| formula | space group | functional | largest sphere-integrated spin magnetisation [Bohr magnetons] |
|---|---|---|---|
| monoclinic CrGa2BiO6 | No. 15 | r2SCAN+U | 2.45 |